| crystal | space group | method | remark | result |
|---|---|---|---|---|
| tetragonal Zr2Ga | I4/mcm | revTPSS | - | total magnetic moment 0.00 μB per formula unit |
| orthorhombic Bi2FeAlO6 | Pmm2 | revPBE | not the ground state | magnetic moment 5.0 μB per formula unit |
| monoclinic BaCuCrF6 | C2 | PBEsol+U | another spin order may be lower | total spin moment 3.00 μB per formula unit |
| orthorhombic SrPtSi3 | Cmmm | DFT (r2SCAN) | - | magnetic moment per formula unit 0.00 μB |
| orthorhombic MoFe2B4 | Immm | DFT (PBEsol) | other calculations of this phase find no net moment | net moment per formula unit 1.37 μB |
| BaLuCr2O6 | P1 | PBE+U | another spin order may be lower | total spin moment 5.0 μB per formula unit |
| tetragonal YPtGa3 | I4mm | DFT (r2SCAN) | - | total spin moment per formula unit 0.00 μB |
| tetragonal iron(III) sulfate fluoride (Fe(SO4)F) | P4/n | DFT (r2SCAN) | - | total magnetic moment 0.00 μB/formula unit |